When FeCuZn2 (R-3m) is calculated with r2SCAN, the L* is 82, the colour parameter a* is 1, the CIELAB b* is 3 and the colour coordinate C* (CIELAB) is 4. We ran r2SCAN on Ag2Au8In (No. 12) and found that its L* is 90, its colour parameter a* is 0.00, its CIELAB b* is 22 and its colour coordinate C* (CIELAB) is 22. We ran r2SCAN on V3WMo (No. 12) and found that its L* is 81, its colour parameter a* is -1, its CIELAB b* is 2 and its colour coordinate C* (CIELAB) is 2. When ZnGa2Sn2 (No. 127) is calculated with r2SCAN, the L* is 94, the colour parameter a* is 0.00, the CIELAB b* is 2 and the colour coordinate C* (CIELAB) is 2. We ran r2SCAN on VCrAl (P3m1) and found that its L* is 79, its colour parameter a* is -4, its CIELAB b* is 1 and its colour coordinate C* (CIELAB) is 4. When Ta7Ru6B8 (No. 175) is calculated with r2SCAN, the L* is 80, the colour parameter a* is -1, the CIELAB b* is -2 and the colour coordinate C* (CIELAB) is 2. When La2Ni3P4 (No. 115) is calculated with r2SCAN, the L* is 72, the colour parameter a* is 2, the CIELAB b* is 2 and the colour coordinate C* (CIELAB) is 3. When La3Ag9Ga2 (No. 71) is calculated with r2SCAN, the L* is 84, the colour parameter a* is -1, the CIELAB b* is 6 and the colour coordinate C* (CIELAB) is 6.